Task: estimate the DFT (r2SCAN) result for tetragonal Pt₈Zn (I4/mmm).
Answer: absorption of a small sphere in water (400 to 700 nm) 13 μm²/μm³ and absorption of a small sphere in water (700 to 1350 nm) 2.5 μm²/μm³

Task: estimate the DFT (r2SCAN) result for hexagonal LaInAl (P6̄m2).
Answer: absorption of a small sphere in water (400 to 700 nm) 15 μm²/μm³ and absorption of a small sphere in water (700 to 1350 nm) 5.3 μm²/μm³